DFT results

Within DFT-r2SCAN, tetragonal Ba2In4GaSn3 (space group P-4m2) is found to have an average net Bader charge per Ba atom of 1.31 e, an average net Bader charge per In atom of -0.11 e, an average net Bader charge per Ga atom of -0.45 e and an average net Bader charge per Sn atom of -0.58 e.
Within r²SCAN+rVV10, tetragonal Hg3Zn3Se2S4 (space group P-4m2) is found to have a mean atomic volume of 23.3 Å³/atom.
tetragonal HgFeRh4Al2 (space group P4/mmm) was studied in MACE-MPA-0 (machine-learned potential), where its mean atomic volume equals 14.7 Å³/atom.
Within DFT-r2SCAN, the (110) surface of tetragonal Hf2AgCu (space group P4mm) (film thickness 11.7 Å) is found to have a density of states within about 0.2 eV of the Fermi energy of 0.580 states/eV per atom.
Within HSE06+D3(BJ), monoclinic Sn2O3 (space group C2/m) (+2% isotropic strain within the (001) plane) is found to have a frequency of the lowest Γ-point optical mode (negative values denote imaginary frequencies) of 68.30 1/cm.
orthorhombic TiBrI2 (space group Ama2) was studied in HSE06+D3(BJ) (remark: doubtful), where its computed energy band gap equals 0.78 eV.
triclinic Sr2CoMoO6 (space group P-1) was studied in r²SCAN+U, where its AFM–PM transition temperature T_N equals 11 K, its molecular-field ordering temperature equals 45 K, its θ_CW equals -52 K, its bandwidth of spin-wave excitations equals 8.3 meV, its max. magnon speed equals 9.4 km/s and its minimum spin-wave velocity equals 0.25 km/s. When Sr2CoMoO6 (B-site ordered perovskite, I4/m) is measured, the Néel temperature is 34 K.
Within PET-OMat-S (machine-learned potential), Sr12Si3GeO4 (space group Pm) (+1.5% uniaxial strain along [001]) is found to have an elastic strain energy of 1.172 meV per atom and a uniaxial stress (+ tensile, − compressive) of 0.907 GPa.
Within DFT-r2SCAN, monoclinic LaZnIn4 (space group P21/m) is found to have a volume-normalised absorption cross-section of a small spherical particle in water over 400–700 nm of 11 μm²/μm³ and a volume-normalised absorption cross-section of a small spherical particle in water over 700–1350 nm of 3.3 μm²/μm³.
rhombohedral BiGaF6 (space group R-3) was studied in DFT-r2SCAN, where its B_0 equals 20 GPa.
Within r²SCAN-L, PtS2F2 (space group C2/m) (at 1.5 GPa) is found to have a density of states within about 0.2 eV of the Fermi energy of 0.440 states/eV per atom.
Within r²SCAN+rVV10, monoclinic C2HO2Br3 (space group C2/c) is found to have a heat of formation of -0.43 eV atom⁻¹.
Within r²SCAN+U, orthorhombic MnRh2IrO8 (space group Cmmm) is found to have an electric field gradient (EFG) V_zz at manganese nuclei of -4.76 ×10²¹ V/m², an absolute value of eQV_zz/h at the manganese nucleus of 38.0 MHz, a Mn NQR frequency ν_NQR (highest line) of 10.6 MHz and an electric field gradient (EFG) V_zz at rhodium nuclei of -5.50 ×10²¹ V/m².
Within r²SCAN+U, rhombohedral In2GaVO6 (space group R3) is found to have a vibrational free energy at 50 K of 64 meV per atom, a vibrational free energy at 100 K of 63 meV per atom, a vibrational free energy at 200 K of 55 meV per atom, a vibrational free energy at 298 K of 39 meV per atom, a vibrational free energy at 600 K of -46 meV per atom and a vibrational free energy at 1000 K of -214 meV per atom.
orthorhombic Ba5Ru3O12 (space group Pnma) was studied in DFT-r2SCAN, where its shortest Ru–O bond length equals 1.87 Å and its shortest Ba–O bond length equals 2.55 Å.
orthorhombic perovskite SrPuO3 was studied in r²SCAN+U, where its net magnetization equals 0.80 μ_B/atom.
triclinic Y17Bi6GaO36 (space group P1) was studied in r²SCANh, where its heat of formation equals -3.06 eV atom⁻¹.
Within r²SCAN with spin–orbit coupling, tetragonal Y2FeGa8 (space group P4/mmm) is found to have a magnetocrystalline anisotropy coefficient of -0.21 MJ/m³ and a magnetocrystalline energy of -0.26 meV per magnetic atom.
Within DFT-r2SCAN, orthorhombic Pd4Si (space group Fdd2) is found to have a G of 23.4 GPa, a tensile modulus of 66.8 GPa, a Poisson's ratio of 0.43, a density of 9.90 g/cm^3, a B of 152 GPa and a Ranganathan–Ostoja-Starzewski anisotropy index of 3.3. In the lab, Pd4Si (amorphous) shows a shear modulus of 35.5 GPa (293 K), a Young's modulus of 87 GPa, a Poisson's ratio of 0.41, a density of 10.3 g/cm³ (298 K) and a bulk modulus of 182 GPa (298 K, derived from measured elastic constants).
tetragonal Cs2IrO2Cl4 (space group I4/mmm) was studied in DFT-HSE06, where its maximum absolute local magnetic moment on Ir (atomic-sphere integration) equals 0.30 μB and its maximum absolute local magnetic moment on O (atomic-sphere integration) equals 0.24 μB.
tetragonal Cd4ZnTe5 (space group I-4m2) was studied in DFT-HSE06, where its computed minimum direct energy gap equals 1.65 eV and its computed band gap in the presence of spin-orbit coupling equals 1.35 eV. Experimentally, Cd0.8Zn0.2Te (alloy, F-43m) has an optical gap of 1.57 eV (300 K, transmission cut-on energy, optical transmission).
Within r²SCAN+U, tetragonal Ba2LaCr2TaO8 (space group P4/mmm) is found to have an absolute local spin moment on Cr including SOC of 2.81 μB.
Within HSE06 with spin–orbit coupling, trigonal AgScSe2 (space group P-3m1) is found to have an intrinsic thermopower at 900 K with a scattering rate proportional to the density of states of 697 μV/K.
Within DFT-PBEsol, orthorhombic NiAgCu12Ge2 (space group Imm2) is found to have a density of states within about 0.4 eV of the Fermi energy of 0.339 states/eV per atom.
Within r²SCAN+DMFT at 600 K, trigonal BiRu2O6 (space group P-31m) is found to have a percentage of magnetic-ion-derived states at the poorer edge of the DMFT gap E_g, reported as 0 if E_g is zero or set by a wide band of 0.00 %.
N-type conduction in cubic Ba2CaWO6 (space group Fm-3m) was studied in HSE06 with spin–orbit coupling, where its absolute Seebeck coefficient S(T = 600 K) at doping level N = 1e+18 cm⁻³ equals -692 μV/K, its absolute Seebeck coefficient S(T = 600 K) at doping level N = 1e+19 cm⁻³ equals -494 μV/K, its absolute Seebeck coefficient S(T = 600 K) at doping level N = 1e+20 cm⁻³ equals -298 μV/K and its absolute Seebeck coefficient S(T = 600 K) at doping level N = 1e+21 cm⁻³ equals -127 μV/K.
triclinic Ta3NbSn2Se12 (space group P1) was studied in HSE12s, where its computed minimum vertical band gap equals 1.138 eV.
Within r²SCAN+rVV10, monoclinic C8H8FNO2 (space group P21/c) is found to have a mean atomic volume of 9.1 Å³/atom.
Within DFT-r2SCAN, amorphous cobalt-zirconium-boron (63 at.% Co, 15 at.% Zr and 22 at.% B) (remark: a learned potential made the glass) is found to have a constant-volume specific heat (harmonic approximation, 500 K) of 0.442 J/g·K and a constant-volume specific heat (harmonic approximation, 600 K) of 0.450 J/g·K.
orthorhombic Ra3SrSe4 (space group Cmmm) was studied in DFT-HSE06, where its computed minimum direct energy gap equals 2.98 eV, its computed band gap in the presence of spin-orbit coupling equals 2.73 eV and its computed direct band gap with SOC equals 2.73 eV.
orthorhombic Pd4GeP (space group Pnma) was studied in DFT-r2SCAN, where its average Bader volume of Pd equals 15.4 Å³, its average Bader volume of Ge equals 13.3 Å³ and its average Bader volume of P equals 13.0 Å³.
Within DFT-r2SCAN, Sc5ZnSn3 (space group P63/mcm) is found to have an average Bader volume of Sc of 12.9 Å³, an average Bader volume of Zn of 22.1 Å³ and an average Bader volume of Sn of 36.8 Å³.